DFT results

We ran r²SCAN on Rh_Ga in B2 CoGa (1 in 16) and found that its near-Fermi-level density of states (DOS, window half-width ≈ 0.4 eV) is 0.655 states/eV per atom. When an atomically thin sheet of CrSbS4 is calculated with LDA (remark: not the ground state), the near-Fermi-level density of states (DOS, window half-width ≈ 0.4 eV) is 0.396 states/eV per atom, the spin polarization near the Fermi level is 59.61 % and the largest atomic spin magnetic moment is 2.835 μB. When Ti_Sc in ScTaCr4 in F-43m, no. 216 (1 in 4) is calculated with r2SCAN+SOC, the near-Fermi-level density of states (DOS, window half-width ≈ 0.4 eV) is 0.570 states/eV per atom. We ran r²SCAN on v_B^{0} (site 1 of 3) in Ti3WMo2B4 in Amm2, no. 38 (30-atom cell) and found that its near-Fermi-level density of states (DOS, window half-width ≈ 0.4 eV) is 0.417 states/eV per atom. We ran r²SCAN on YPo in Fm-3m, no. 225 and found that its near-Fermi-level density of states (DOS, window half-width ≈ 0.4 eV) is 0.675 states/eV per atom. When Ti2CrCN2 in Fmm2, no. 42 (at 12 GPa) is calculated with MS-B86bl, the near-Fermi-level density of states (DOS, window half-width ≈ 0.4 eV) is 0.246 states/eV per atom and the largest atomic spin magnetic moment is 2.303 μB. We ran r2SCAN+rVV10 on Va_W^{0} (14-fold site) in Ta2VW3 in P4/mmm, no. 123 (24-atom cell) and found that its near-Fermi-level density of states (DOS, window half-width ≈ 0.4 eV) is 0.848 states/eV per atom. We ran HSE12s on F substituting for O (site 1 of 3) in Ca2Co3O8 in C2/m (1 in 16) and found that its near-Fermi-level density of states (DOS, window half-width ≈ 0.4 eV) is 0.000 states/eV per atom, its total spin moment ms of the cell is 5 μB and its largest atomic spin magnetic moment is 1.107 μB. When YNiSi in I4_1md, no. 109 is calculated with LDA, the near-Fermi-level density of states (DOS, window half-width ≈ 0.4 eV) is 0.727 states/eV per atom. We ran r²SCAN on Zn5Sn3Se8 in R-3m and found that its near-Fermi-level density of states (DOS, window half-width ≈ 0.4 eV) is 0.139 states/eV per atom. We ran LDA on Ag_Fe in fcc Fe (1 in 27) and found that its near-Fermi-level density of states (DOS, window half-width ≈ 0.4 eV) is 1.623 states/eV per atom, its spin polarization near the Fermi level is -27.27 %, its total spin moment ms of the cell is 65.3 μB and its largest atomic spin magnetic moment is 2.492 μB. When La_Ba in BaPd2InAl in Cmme, no. 67 (1 in 6) is calculated with r²SCAN, the near-Fermi-level density of states (DOS, window half-width ≈ 0.4 eV) is 0.515 states/eV per atom.